Calculated properties

| Compound | Symmetry | Functional | Result |
|---|---|---|---|
| Cr<sub>2</sub>LuSi<sub>2</sub> | I4/mmm | r²SCAN | ħω_p 3.12 eV; Fermi velocity v<sub>F</sub> (rms) 3.68 ×10⁵ m/s; ρλ 20.5 ×10⁻¹⁶ Ω m²; lowest plasma frequency ω<sub>p</sub> 2.66 eV; largest intraband plasma frequency 3.33 eV; ρλ product along the best axis 18.5 ×10⁻¹⁶ Ω m² |
| YCeSeS | R3m | r²SCAN | ħω_p 3.21 eV; Fermi velocity v<sub>F</sub> (rms) 4.22 ×10⁵ m/s; ρλ 22.5 ×10⁻¹⁶ Ω m²; lowest plasma frequency ω<sub>p</sub> 2.45 eV; largest intraband plasma frequency 3.53 eV; ρλ product along the best axis 19.3 ×10⁻¹⁶ Ω m² |
| Y2Cu2SnGe | P3m1 | r²SCAN | ħω_p 1.89 eV; Fermi velocity v<sub>F</sub> (rms) 4.78 ×10⁵ m/s; ρλ 74.4 ×10⁻¹⁶ Ω m²; lowest plasma frequency ω<sub>p</sub> 1.18 eV; largest intraband plasma frequency 2.16 eV; ρλ product along the best axis 59.3 ×10⁻¹⁶ Ω m² |
| Mn2Ru | Cmcm | r²SCAN | ħω_p 3.24 eV; Fermi velocity v<sub>F</sub> (rms) 3.88 ×10⁵ m/s; ρλ 19.5 ×10⁻¹⁶ Ω m²; lowest plasma frequency ω<sub>p</sub> 2.49 eV; largest intraband plasma frequency 4.03 eV; ρλ product along the best axis 13.5 ×10⁻¹⁶ Ω m² |
| Mg<sub>2</sub>CaSr<sub>8</sub> | C2/m | r²SCAN | ħω_p 2.07 eV; Fermi velocity v<sub>F</sub> (rms) 2.93 ×10⁵ m/s; ρλ 37.1 ×10⁻¹⁶ Ω m²; lowest plasma frequency ω<sub>p</sub> 1.91 eV; largest intraband plasma frequency 2.21 eV; ρλ product along the best axis 31.9 ×10⁻¹⁶ Ω m² |
| Cr<sub>6</sub>TiP<sub>4</sub> | P-6m2 | r²SCAN | ħω_p 0.82 eV; Fermi velocity v<sub>F</sub> (rms) 0.97 ×10⁵ m/s; ρλ 77.0 ×10⁻¹⁶ Ω m²; lowest plasma frequency ω<sub>p</sub> 0.71 eV; largest intraband plasma frequency 0.87 eV; ρλ product along the best axis 71.7 ×10⁻¹⁶ Ω m² |
| Rh<sub>6</sub>ScY<sub>5</sub> | Cmmm | r²SCAN | ħω_p 4.43 eV; Fermi velocity v<sub>F</sub> (rms) 5.83 ×10⁵ m/s; ρλ 15.8 ×10⁻¹⁶ Ω m²; lowest plasma frequency ω<sub>p</sub> 4.21 eV; largest intraband plasma frequency 4.56 eV; ρλ product along the best axis 15.1 ×10⁻¹⁶ Ω m² |
| Ti3Fe2Ru | P4/mmm | r²SCAN | ħω_p 3.26 eV; Fermi velocity v<sub>F</sub> (rms) 3.88 ×10⁵ m/s; ρλ 20.3 ×10⁻¹⁶ Ω m²; lowest plasma frequency ω<sub>p</sub> 1.81 eV; largest intraband plasma frequency 3.78 eV; ρλ product along the best axis 15.2 ×10⁻¹⁶ Ω m² |
| Ag<sub>4</sub>LaBa<sub>3</sub> | Pm | r²SCAN | ħω_p 2.35 eV; Fermi velocity v<sub>F</sub> (rms) 2.87 ×10⁵ m/s; ρλ 27.9 ×10⁻¹⁶ Ω m²; lowest plasma frequency ω<sub>p</sub> 2.11 eV; largest intraband plasma frequency 2.54 eV; ρλ product along the best axis 24.0 ×10⁻¹⁶ Ω m² |
| V6WRu5 | Cmmm | r²SCAN | ħω_p 4.84 eV; Fermi velocity v<sub>F</sub> (rms) 3.70 ×10⁵ m/s; ρλ 8.61 ×10⁻¹⁶ Ω m²; lowest plasma frequency ω<sub>p</sub> 4.63 eV; largest intraband plasma frequency 5.00 eV; ρλ product along the best axis 8.03 ×10⁻¹⁶ Ω m² |
| AlGaCa | C2/m | r²SCAN | ħω_p 3.28 eV; Fermi velocity v<sub>F</sub> (rms) 5.75 ×10⁵ m/s; ρλ 27.6 ×10⁻¹⁶ Ω m²; lowest plasma frequency ω<sub>p</sub> 2.64 eV; largest intraband plasma frequency 3.66 eV; ρλ product along the best axis 22.2 ×10⁻¹⁶ Ω m² |
| Pd<sub>2</sub>Ni<sub>2</sub>Hf<sub>3</sub>As<sub>4</sub> | Pm | r²SCAN | ħω_p 0.94 eV; Fermi velocity v<sub>F</sub> (rms) 2.53 ×10⁵ m/s; ρλ 151 ×10⁻¹⁶ Ω m²; lowest plasma frequency ω<sub>p</sub> 0.66 eV; largest intraband plasma frequency 1.14 eV; ρλ product along the best axis 96.2 ×10⁻¹⁶ Ω m² |
| InPtRh<sub>2</sub>B | P4/mmm | r²SCAN | ħω_p 1.65 eV; Fermi velocity v<sub>F</sub> (rms) 3.89 ×10⁵ m/s; ρλ 70.9 ×10⁻¹⁶ Ω m²; lowest plasma frequency ω<sub>p</sub> 1.45 eV; largest intraband plasma frequency 1.74 eV; ρλ product along the best axis 62.2 ×10⁻¹⁶ Ω m² |
| Ba4CaInAl5 | P-6m2 | r²SCAN | ħω_p 2.46 eV; Fermi velocity v<sub>F</sub> (rms) 3.57 ×10⁵ m/s; ρλ 31.4 ×10⁻¹⁶ Ω m²; lowest plasma frequency ω<sub>p</sub> 2.42 eV; largest intraband plasma frequency 2.55 eV; ρλ product along the best axis 30.9 ×10⁻¹⁶ Ω m² |
| CdK<sub>2</sub>Sb<sub>2</sub> | C2/m | r2SCAN+rVV10 | ħω_p 0.48 eV; Fermi velocity v<sub>F</sub> (rms) 2.66 ×10⁵ m/s; ρλ 600 ×10⁻¹⁶ Ω m²; lowest plasma frequency ω<sub>p</sub> 0.25 eV; largest intraband plasma frequency 0.65 eV; ρλ product along the best axis 336 ×10⁻¹⁶ Ω m² |
| Ca3Cu7Al2 | R-3m | r²SCAN | ħω_p 3.99 eV; Fermi velocity v<sub>F</sub> (rms) 5.18 ×10⁵ m/s; ρλ 18.0 ×10⁻¹⁶ Ω m²; lowest plasma frequency ω<sub>p</sub> 3.80 eV; largest intraband plasma frequency 4.34 eV; ρλ product along the best axis 15.3 ×10⁻¹⁶ Ω m² |
| Ni2CrSe6 | C2/m | r2SCAN+rVV10 | ħω_p 2.36 eV; Fermi velocity v<sub>F</sub> (rms) 3.71 ×10⁵ m/s; ρλ 35.1 ×10⁻¹⁶ Ω m²; lowest plasma frequency ω<sub>p</sub> 1.80 eV; largest intraband plasma frequency 3.01 eV; ρλ product along the best axis 21.7 ×10⁻¹⁶ Ω m² |
| ZnAuY<sub>3</sub> | Cmcm | r²SCAN | ħω_p 2.50 eV; Fermi velocity v<sub>F</sub> (rms) 3.05 ×10⁵ m/s; ρλ 26.3 ×10⁻¹⁶ Ω m²; lowest plasma frequency ω<sub>p</sub> 2.02 eV; largest intraband plasma frequency 2.74 eV; ρλ product along the best axis 22.7 ×10⁻¹⁶ Ω m² |
| UMnTe<sub>3</sub> | Cmcm | r2SCAN+rVV10 | ħω_p 1.31 eV; Fermi velocity v<sub>F</sub> (rms) 1.96 ×10⁵ m/s; ρλ 64.0 ×10⁻¹⁶ Ω m²; lowest plasma frequency ω<sub>p</sub> 0.79 eV; largest intraband plasma frequency 1.72 eV; ρλ product along the best axis 38.8 ×10⁻¹⁶ Ω m² |
| La<sub>2</sub>PS | R-3m | r2SCAN+rVV10 | ħω_p 4.37 eV; Fermi velocity v<sub>F</sub> (rms) 7.35 ×10⁵ m/s; ρλ 19.5 ×10⁻¹⁶ Ω m²; lowest plasma frequency ω<sub>p</sub> 4.29 eV; largest intraband plasma frequency 4.52 eV; ρλ product along the best axis 18.1 ×10⁻¹⁶ Ω m² |
| Pt<sub>3</sub>Ca<sub>3</sub>Ge | C2/m | r²SCAN | ħω_p 3.27 eV; Fermi velocity v<sub>F</sub> (rms) 4.78 ×10⁵ m/s; ρλ 23.8 ×10⁻¹⁶ Ω m²; lowest plasma frequency ω<sub>p</sub> 2.24 eV; largest intraband plasma frequency 3.97 eV; ρλ product along the best axis 18.0 ×10⁻¹⁶ Ω m² |
| CuZrSi<sub>2</sub> | I4/mmm | r²SCAN | ħω_p 4.20 eV; Fermi velocity v<sub>F</sub> (rms) 5.99 ×10⁵ m/s; ρλ 18.4 ×10⁻¹⁶ Ω m²; lowest plasma frequency ω<sub>p</sub> 2.87 eV; largest intraband plasma frequency 4.73 eV; ρλ product along the best axis 15.5 ×10⁻¹⁶ Ω m² |
| Co<sub>2</sub>YLaGe<sub>2</sub>C | Cm | r²SCAN | ħω_p 2.34 eV; Fermi velocity v<sub>F</sub> (rms) 2.78 ×10⁵ m/s; ρλ 27.4 ×10⁻¹⁶ Ω m²; lowest plasma frequency ω<sub>p</sub> 1.86 eV; largest intraband plasma frequency 2.61 eV; ρλ product along the best axis 22.5 ×10⁻¹⁶ Ω m² |
| VMo2Cr | F-43m | r²SCAN | ħω_p 5.65 eV; Fermi velocity v<sub>F</sub> (rms) 5.97 ×10⁵ m/s; ρλ 9.88 ×10⁻¹⁶ Ω m²; degree of spin polarization of the current -39 % |